La6Ge2Si in Immm
functional: DFT-r2SCAN
energy above the ground-state hull: 96 meV/atom
crystal binding energy relative to isolated atoms: 4.62 eV per atom
N(E_F): 0.74 per eV per atom
γ_band: 15.57 mJ/(mol K²)
mass per unit volume: 6.19 g cm⁻³